First-principles data

r²SCAN run on Sc₆Fe₂Ag in Immm, no. 71 finished: 3d-projected electron count per Sc site in the occupied bands = 1.9, Sc 3d-band center vs. EF (occupied states) = -1.28 eV, 3d-projected electron count per Fe site in the occupied bands = 6.9, Fe 3d-band center vs. EF (occupied states) = -2.28 eV, 4d-projected electron count per Ag site in the occupied bands = 9.7, Ag 4d-band center vs. EF (occupied states) = -5.19 eV
r2SCAN+rVV10 run on CsGa3S5 in P21/c finished: 5p-projected electron count per Cs site in the occupied bands = 6.0, occupied Cs 5p band center relative to the valence band maximum = -7.15 eV, 4s-projected electron count per Ga site in the occupied bands = 0.9, occupied Ga 4s band center relative to the valence band maximum = -7.26 eV, 4p-projected electron count per Ga site in the occupied bands = 1.7, 3p-projected electron count per S site in the occupied bands = 4.7
r²SCAN run on KY(NH₂)₄ in C2/c, no. 15 finished: 1s-projected electron count per H site in the occupied bands = 0.4, occupied H 1s band center relative to the valence band maximum = -5.53 eV
r²SCAN run on LaY₂InC in P4/mmm, no. 123 finished: 5p-projected electron count per In site in the occupied bands = 2.6, In 5p-band center vs. EF (occupied states) = -1.04 eV, 2p-projected electron count per C site in the occupied bands = 3.3, C 2p-band center vs. EF (occupied states) = -1.86 eV
r2SCAN+rVV10 run on Ba₃CeInS₆ in R3̄c, no. 167 finished: 5p-projected electron count per Ba site in the occupied bands = 6.0, occupied Ba 5p band center relative to the valence band maximum = -13.52 eV, 5d-projected electron count per Ce site in the occupied bands = 1.8, 4f-projected electron count per Ce site in the occupied bands = 1.2, occupied Ce 4f band center relative to the valence band maximum = -0.34 eV, 5s-projected electron count per In site in the occupied bands = 0.9
r²SCAN run on K3GdV2O8 in P21/m finished: 3p-projected electron count per K site in the occupied bands = 6.0, occupied K 3p band center relative to the valence band maximum = -11.38 eV, 5d-projected electron count per Gd site in the occupied bands = 1.1, occupied Gd 5d band center relative to the valence band maximum = -2.47 eV, 4f-projected electron count per Gd site in the occupied bands = 7.1, occupied Gd 4f band center relative to the valence band maximum = -2.19 eV
r2SCAN+U run on V4O3F9 in P1 finished: 3d-projected electron count per V site in the occupied bands = 2.9, occupied V 3d band center relative to the valence band maximum = -3.48 eV, 2p-projected electron count per O site in the occupied bands = 4.6, occupied O 2p band center relative to the valence band maximum = -3.89 eV, 2p-projected electron count per F site in the occupied bands = 5.6, occupied F 2p band center relative to the valence band maximum = -4.91 eV
r2SCAN+U+rVV10 run on RbCoIrCl6 in C2 finished: 4p-projected electron count per Rb site in the occupied bands = 6.0, occupied Rb 4p band center relative to the valence band maximum = -10.05 eV, 3d-projected electron count per Co site in the occupied bands = 7.2, occupied Co 3d band center relative to the valence band maximum = -3.76 eV, 5d-projected electron count per Ir site in the occupied bands = 7.4, occupied Ir 5d band center relative to the valence band maximum = -2.14 eV
r2SCAN+rVV10 run on In7SnBi5 in Cm finished: 5s-projected electron count per In site in the occupied bands = 1.3, In 5s-band center vs. EF (occupied states) = -5.00 eV, 5p-projected electron count per In site in the occupied bands = 1.8, 5s-projected electron count per Sn site in the occupied bands = 1.7, Sn 5s-band center vs. EF (occupied states) = -6.60 eV, 5p-projected electron count per Sn site in the occupied bands = 2.4
r²SCAN run on Ni₇ZnAs₂ in I4/mmm, no. 139 finished: 3d-projected electron count per Ni site in the occupied bands = 8.9, Ni 3d-band center vs. EF (occupied states) = -1.90 eV, 3d-projected electron count per Zn site in the occupied bands = 10, Zn 3d-band center vs. EF (occupied states) = -7.03 eV, 4s-projected electron count per As site in the occupied bands = 1.6, As 4s-band center vs. EF (occupied states) = -12.73 eV
r²SCAN run on Pd₂AgSn in Fm3̄m, no. 225 finished: 4d-projected electron count per Pd site in the occupied bands = 9.4, Pd 4d-band center vs. EF (occupied states) = -3.07 eV, 4d-projected electron count per Ag site in the occupied bands = 9.8, Ag 4d-band center vs. EF (occupied states) = -4.87 eV, 5s-projected electron count per Sn site in the occupied bands = 1.4, Sn 5s-band center vs. EF (occupied states) = -8.20 eV
r²SCAN run on Ca₃MgPa₂N₆ in C2/m, no. 12 finished: 6d-projected electron count per Pa site in the occupied bands = 2.1, occupied Pa 6d band center relative to the valence band maximum = -2.76 eV, 5f-projected electron count per Pa site in the occupied bands = 1.6, occupied Pa 5f band center relative to the valence band maximum = -1.49 eV, 2p-projected electron count per N site in the occupied bands = 4.3, occupied N 2p band center relative to the valence band maximum = -1.80 eV
r²SCAN run on Pd₆PtAu in C2/m, no. 12 finished: 4d-projected electron count per Pd site in the occupied bands = 9.3, Pd 4d-band center vs. EF (occupied states) = -2.50 eV, 5d-projected electron count per Pt site in the occupied bands = 8.9, Pt 5d-band center vs. EF (occupied states) = -2.96 eV, 5d-projected electron count per Au site in the occupied bands = 9.7, Au 5d-band center vs. EF (occupied states) = -4.05 eV
r2SCAN+rVV10 run on In₃AsSe₃ in Cm, no. 8 finished: 5s-projected electron count per In site in the occupied bands = 1.0, occupied In 5s band center relative to the valence band maximum = -6.21 eV, 5p-projected electron count per In site in the occupied bands = 1.6, 4s-projected electron count per As site in the occupied bands = 1.5, occupied As 4s band center relative to the valence band maximum = -10.80 eV, 4p-projected electron count per As site in the occupied bands = 3.8
r²SCAN run on Co₂ZnC in R3̄m, no. 166 finished: 3d-projected electron count per Co site in the occupied bands = 7.8, Co 3d-band center vs. EF (occupied states) = -1.89 eV, 3d-projected electron count per Zn site in the occupied bands = 10, Zn 3d-band center vs. EF (occupied states) = -7.28 eV, 2p-projected electron count per C site in the occupied bands = 3.4, C 2p-band center vs. EF (occupied states) = -5.65 eV
r²SCAN run on Th2CmO6 in P-3m1 finished: number of electrons in occupied 5f states per curium atom = 6.8, Cm 5f band centre vs. EF (occupied states) = -1.83 eV, 2p-projected electron count per O site in the occupied bands = 4.7, O 2p-band center vs. EF (occupied states) = -2.29 eV
r²SCAN run on ScMnGa₄ in Pmma, no. 51 finished: 3d-projected electron count per Sc site in the occupied bands = 2.1, Sc 3d-band center vs. EF (occupied states) = -2.17 eV, 3d-projected electron count per Mn site in the occupied bands = 5.6, Mn 3d-band center vs. EF (occupied states) = -2.99 eV, 4s-projected electron count per Ga site in the occupied bands = 1.1, Ga 4s-band center vs. EF (occupied states) = -6.59 eV
r²SCAN run on Ca₂Pd₃CuSn₄ in P4̄m2, no. 115 finished: 4d-projected electron count per Pd site in the occupied bands = 9.4, Pd 4d-band center vs. EF (occupied states) = -3.45 eV, 3d-projected electron count per Cu site in the occupied bands = 9.8, Cu 3d-band center vs. EF (occupied states) = -3.14 eV, 5s-projected electron count per Sn site in the occupied bands = 1.5, Sn 5s-band center vs. EF (occupied states) = -7.61 eV
r2SCAN+rVV10 run on Ca(SeH)I in P6₃mc, no. 186 finished: 1s-projected electron count per H site in the occupied bands = 0.6, occupied H 1s band center relative to the valence band maximum = -4.15 eV, 4p-projected electron count per Se site in the occupied bands = 5.0, occupied Se 4p band center relative to the valence band maximum = -1.47 eV, 5p-projected electron count per I site in the occupied bands = 5.7, occupied I 5p band center relative to the valence band maximum = -1.28 eV
r2SCAN+U run on Mn₂InPaO₆ in R3, no. 146 finished: 3d-projected electron count per Mn site in the occupied bands = 5.2, occupied Mn 3d band center relative to the valence band maximum = -2.25 eV, 5s-projected electron count per In site in the occupied bands = 0.6, occupied In 5s band center relative to the valence band maximum = -5.81 eV, 5p-projected electron count per In site in the occupied bands = 0.7, occupied In 5p band center relative to the valence band maximum = -4.22 eV
r2SCAN+rVV10 run on Y₈BTe₃Se₃ in R3̄m, no. 166 finished: 5p-projected electron count per Te site in the occupied bands = 4.5, Te 5p-band center vs. EF (occupied states) = -4.12 eV, 4p-projected electron count per Se site in the occupied bands = 4.6, Se 4p-band center vs. EF (occupied states) = -5.06 eV
r²SCAN run on Ba₃RhIn in C2/m, no. 12 finished: 5p-projected electron count per Ba site in the occupied bands = 6.0, Ba 5p-band center vs. EF (occupied states) = -14.02 eV, 4d-projected electron count per Rh site in the occupied bands = 9.1, Rh 4d-band center vs. EF (occupied states) = -1.73 eV, 5s-projected electron count per In site in the occupied bands = 1.5, In 5s-band center vs. EF (occupied states) = -5.06 eV
r²SCAN run on Ba₃Ga₈Sn₃ in C2/m, no. 12 finished: 5s-projected electron count per Sn site in the occupied bands = 1.4, Sn 5s-band center vs. EF (occupied states) = -7.26 eV, 5p-projected electron count per Sn site in the occupied bands = 2.8, Sn 5p-band center vs. EF (occupied states) = -2.95 eV
r²SCAN run on PdGaSb in F4̄3m, no. 216 finished: 4d-projected electron count per Pd site in the occupied bands = 9.3, Pd 4d-band center vs. EF (occupied states) = -3.97 eV, 4s-projected electron count per Ga site in the occupied bands = 1.3, Ga 4s-band center vs. EF (occupied states) = -6.20 eV, 4p-projected electron count per Ga site in the occupied bands = 1.9, 5s-projected electron count per Sb site in the occupied bands = 1.6